Calculated properties

When Cs₂SnSiI₆ (space group I4/m, tetragonal) is calculated with r2SCAN+rVV10, the cell volume V (20 atoms) is 850.2 Å³ and the volume per atom is 42.51 Å³.
When MgSiO₃ (space group R3c, rhombohedral) is calculated with DFT-LDA, the unit cell volume (hexagonal axes, Z = 6) is 246.0 Å³.
When W₃Rh (space group Pm3̄n, cubic) is calculated with AM05, the conventional cell volume (Z = 2) is 119.8 Å³ and the volume per atom is 14.98 Å³.
When CuAlNF (space group P3m1, trigonal) is calculated with BLYP, the unit-cell volume (4 atoms) is 50.10 Å³.
When TiTa2Ru3 (space group P4/mmm) is calculated with DFT (PBEsol), the unit cell volume is 89.94 Å³ and the number of formula units Z is 1.
We ran DFT (PBEsol) on CdTi₂SnO₆ (space group R3, rhombohedral) and found that its unit cell volume (hexagonal axes, Z = 3) is 369.1 Å³.
When CoZn₃ (space group I4/mmm, tetragonal) is calculated with r2SCAN meta-GGA, the volume of the conventional unit cell (Z = 2) is 99.52 Å³.
When Ti₂Ni₃Al (space group P4/mmm, tetragonal) is calculated with PET-OMat-S (machine-learned potential), the cell volume V is 78.68 Å³ and the number of atoms in the cell is 6.
We ran DFT (PBEsol) on Hg₂SSe (space group P4̄m2, tetragonal) and found that its unit cell volume is 108.2 Å³ and its number of formula units Z is 1.
We ran r2SCAN meta-GGA on CoPt3Si4 (space group Pm) and found that its volume of the unit cell (8 atoms) is 113.0 Å³.
When Cs2MgSiTe4 (space group I-42m) is calculated with r2SCAN+rVV10, the unit cell volume is 595.8 Å³ and the number of formula units Z is 2.
We ran AM05 on ZnCo₃Al₂ (space group P4/mmm, tetragonal) and found that its cell volume V is 67.40 Å³ and its number of formula units Z is 1.